DFT results

According to r²SCAN+rVV10, CaInBi (Cmcm) has an energy above the convex hull of 0.0 meV/atom, an atomisation energy per atom of 3.13 eV atom⁻¹, a D(E_F) of 0.06 per eV per atom, a γ_band of 0.42 mJ/(mol K²), a calculated density of 6.27 g/cm3 and a SOC-corrected formation energy of -0.653 eV atom⁻¹.

At the DFT-r2SCAN level, YCo12 (I4/mmm) shows an energy above the convex hull of 14 meV/atom, an atomisation energy per atom of 4.72 eV atom⁻¹, a D(E_F) of 0.79 per eV per atom, a γ_band of 24.1 mJ/(mol K²) and a calculated density of 8.42 g/cm3.

At the DFT-r2SCAN level, Zr4Rh7Ga6 (Im-3m) shows an energy above the convex hull of 60 meV/atom, an atomisation energy per atom of 5.40 eV atom⁻¹, a D(E_F) of 0.85 per eV per atom, a γ_band of 34.2 mJ/(mol K²) and a calculated density of 9.19 g/cm3.

At the DFT-r2SCAN level, Mn2CrGe (F-43m) shows an energy above the convex hull of 85 meV/atom, an atomisation energy per atom of 3.51 eV atom⁻¹, a D(E_F) of 0.45 per eV per atom, a γ_band of 4.28 mJ/(mol K²) and a calculated density of 6.66 g/cm3.

According to DFT-r2SCAN, LaNiAgGe2 (I-4m2) has an energy above the convex hull of 125 meV/atom, an atomisation energy per atom of 4.37 eV atom⁻¹, a D(E_F) of 0.43 per eV per atom, a γ_band of 5.05 mJ/(mol K²) and a calculated density of 7.84 g/cm3.

At the DFT-r2SCAN level, YRhZn (Pnma) shows an energy above the convex hull of 0.0 meV/atom, an atomisation energy per atom of 4.43 eV atom⁻¹, a D(E_F) of 0.48 per eV per atom, a γ_band of 3.42 mJ/(mol K²) and a calculated density of 7.62 g/cm3.

At the r²SCAN+rVV10 level, Ta2IrS6 (C2/m) shows an energy above the convex hull of 93 meV/atom, an atomisation energy per atom of 5.67 eV atom⁻¹, a D(E_F) of 0.24 per eV per atom, a γ_band of 5.13 mJ/(mol K²), a calculated density of 7.18 g/cm3 and a SOC-corrected formation energy of -0.922 eV atom⁻¹.

At the DFT-r2SCAN level, Zr3NiAl3Si2 (P-62m) shows an energy above the convex hull of 44 meV/atom, an atomisation energy per atom of 5.40 eV atom⁻¹, a D(E_F) of 0.56 per eV per atom, a γ_band of 11.88 mJ/(mol K²) and a calculated density of 5.28 g/cm3.

At the r²SCAN+U level, BaSr4Fe5O15 (P4/mmm) shows an energy above the convex hull of 11 meV/atom, a D(E_F) of 0.11 per eV per atom, a γ_band of 6.8 mJ/(mol K²) and a calculated density of 5.76 g/cm3.

According to DFT-r2SCAN, TiNbSnC (P-3m1) has an energy above the convex hull of 6 meV/atom, an atomisation energy per atom of 6.14 eV atom⁻¹, a D(E_F) of 0.45 per eV per atom, a γ_band of 4.20 mJ/(mol K²), a calculated density of 7.32 g/cm3 and a SOC-corrected formation energy of -0.639 eV atom⁻¹.

At the DFT-r2SCAN level, LaOs2B2 (Fddd) shows an energy above the convex hull of 0.0 meV/atom, an atomisation energy per atom of 7.03 eV atom⁻¹, a D(E_F) of 0.31 per eV per atom, a γ_band of 3.70 mJ/(mol K²), a calculated density of 11.68 g/cm3 and a SOC-corrected formation energy of -0.507 eV atom⁻¹.

At the DFT-r2SCAN level, Zn6InGa6 (Immm) shows an energy above the convex hull of 102 meV/atom, an atomisation energy per atom of 2.07 eV atom⁻¹, a D(E_F) of 0.32 per eV per atom, a γ_band of 9.6 mJ/(mol K²) and a calculated density of 6.93 g/cm3.

At the r²SCAN+rVV10 level, La4AsP2S (Imma) shows an energy above the convex hull of 5 meV/atom, an atomisation energy per atom of 5.79 eV atom⁻¹, a D(E_F) of 0.25 per eV per atom, a γ_band of 4.72 mJ/(mol K²) and a calculated density of 5.47 g/cm3.

At the DFT-r2SCAN level, LuCu6O8Br (Fm-3m) shows an energy above the convex hull of 0.0 meV/atom, an atomisation energy per atom of 4.50 eV atom⁻¹, a D(E_F) of 0.12 per eV per atom, a γ_band of 4.6 mJ/(mol K²) and a calculated density of 6.60 g/cm3.

According to DFT-r2SCAN, PtAg3 (P-6m2) has an energy above the convex hull of 14 meV/atom, an atomisation energy per atom of 3.60 eV atom⁻¹, a D(E_F) of 0.33 per eV per atom, a γ_band of 3.08 mJ/(mol K²), a calculated density of 13 g/cm3 and a SOC-corrected formation energy of -0.023 eV atom⁻¹.

According to DFT-r2SCAN, Sc3Ru2RhGa3 (P-62m) has an energy above the convex hull of 68 meV/atom, an atomisation energy per atom of 4.99 eV atom⁻¹, a D(E_F) of 0.60 per eV per atom, a γ_band of 12.69 mJ/(mol K²) and a calculated density of 7.25 g/cm3.

At the DFT-r2SCAN level, Ti4VN5 (C2/m) shows an energy above the convex hull of 12 meV/atom, an atomisation energy per atom of 6.55 eV atom⁻¹, a D(E_F) of 0.35 per eV per atom, a γ_band of 8.3 mJ/(mol K²) and a calculated density of 5.52 g/cm3.

According to DFT-r2SCAN, Sc3BiAsO (P21/m) has an energy above the convex hull of 98 meV/atom, an atomisation energy per atom of 5.15 eV atom⁻¹, a D(E_F) of 0.42 per eV per atom, a γ_band of 6.00 mJ/(mol K²), a calculated density of 5.47 g/cm3 and a SOC-corrected formation energy of -1.798 eV atom⁻¹.

At the r²SCAN+rVV10 level, SrLa2AlN (P4/mmm) shows an energy above the convex hull of 58 meV/atom, an atomisation energy per atom of 4.57 eV atom⁻¹, a D(E_F) of 0.54 per eV per atom, a γ_band of 6.35 mJ/(mol K²) and a calculated density of 5.03 g/cm3.

According to DFT-r2SCAN, LaNi4Ga6 (P-6m2) has an energy above the convex hull of 51 meV/atom, an atomisation energy per atom of 4.08 eV atom⁻¹, a D(E_F) of 0.49 per eV per atom, a γ_band of 12.6 mJ/(mol K²) and a calculated density of 7.97 g/cm3.

According to DFT-r2SCAN, Sc8Ni2Ir (C2/m) has an energy above the convex hull of 0.0 meV/atom, an atomisation energy per atom of 4.87 eV atom⁻¹, a D(E_F) of 0.77 per eV per atom, a γ_band of 19.9 mJ/(mol K²), a calculated density of 5.13 g/cm3 and a SOC-corrected formation energy of -0.441 eV atom⁻¹.

According to DFT-r2SCAN, Sc4Pd15Sn (P4/mmm) has an energy above the convex hull of 0.0 meV/atom, an atomisation energy per atom of 4.84 eV atom⁻¹, a D(E_F) of 0.48 per eV per atom, a γ_band of 22.8 mJ/(mol K²), a calculated density of 9.98 g/cm3 and a SOC-corrected formation energy of -0.790 eV atom⁻¹.

At the DFT-r2SCAN level, Mn4ZnC2P (P-6m2) shows an energy above the convex hull of 123 meV/atom, an atomisation energy per atom of 4.26 eV atom⁻¹, a D(E_F) of 0.19 per eV per atom, a γ_band of 3.52 mJ/(mol K²) and a calculated density of 6.43 g/cm3.

According to DFT-r2SCAN, La2AuGa (Amm2) has an energy above the convex hull of 52 meV/atom, an atomisation energy per atom of 4.27 eV atom⁻¹, a D(E_F) of 0.79 per eV per atom, a γ_band of 7.44 mJ/(mol K²), a calculated density of 8.08 g/cm3 and a SOC-corrected formation energy of -0.762 eV atom⁻¹.

At the DFT-r2SCAN level, CaRh6Si3As (P-6m2) shows an energy above the convex hull of 57 meV/atom, an atomisation energy per atom of 5.55 eV atom⁻¹, a D(E_F) of 0.33 per eV per atom, a γ_band of 8.6 mJ/(mol K²) and a calculated density of 8.39 g/cm3.

At the DFT-r2SCAN level, PdPtGe2 (Pmn21) shows an energy above the convex hull of 0.0 meV/atom, an atomisation energy per atom of 4.84 eV atom⁻¹, a D(E_F) of 0.26 per eV per atom, a γ_band of 2.44 mJ/(mol K²), a calculated density of 11.38 g/cm3 and a SOC-corrected formation energy of -0.442 eV atom⁻¹.

According to DFT-r2SCAN, MnCoZn2 (I4/mmm) has an energy above the convex hull of 10 meV/atom, an atomisation energy per atom of 2.85 eV atom⁻¹, a D(E_F) of 0.32 per eV per atom, a γ_band of 3.00 mJ/(mol K²) and a calculated density of 7.92 g/cm3.

At the DFT-r2SCAN level, Mg2PdZnGa (P21/m) shows an energy above the convex hull of 59 meV/atom, an atomisation energy per atom of 2.75 eV atom⁻¹, a D(E_F) of 0.25 per eV per atom, a γ_band of 3.00 mJ/(mol K²) and a calculated density of 5.68 g/cm3.

According to DFT-r2SCAN, Pb2InGeS5 (Cmc21) has an energy above the convex hull of 60 meV/atom, an atomisation energy per atom of 3.54 eV atom⁻¹, a D(E_F) of 0.12 per eV per atom, a γ_band of 2.61 mJ/(mol K²), a calculated density of 5.91 g/cm3 and a SOC-corrected formation energy of -0.519 eV atom⁻¹.

At the r²SCAN+U level, BaSrNiO4 (I4mm) shows an energy above the convex hull of 96 meV/atom, a D(E_F) of 0.59 per eV per atom, a γ_band of 9.66 mJ/(mol K²) and a calculated density of 5.94 g/cm3.

At the DFT-r2SCAN level, Pt6CuSn (P4/mmm) shows an energy above the convex hull of 37 meV/atom, an atomisation energy per atom of 5.39 eV atom⁻¹, a D(E_F) of 0.98 per eV per atom, a γ_band of 18.48 mJ/(mol K²), a calculated density of 18.28 g/cm3 and a SOC-corrected formation energy of -0.205 eV atom⁻¹.

According to r²SCAN+rVV10, TiTe3 (Cmcm) has an energy above the convex hull of 45 meV/atom, an atomisation energy per atom of 3.68 eV atom⁻¹, a D(E_F) of 0.29 per eV per atom, a γ_band of 2.76 mJ/(mol K²), a calculated density of 6.47 g/cm3 and a SOC-corrected formation energy of -0.574 eV atom⁻¹.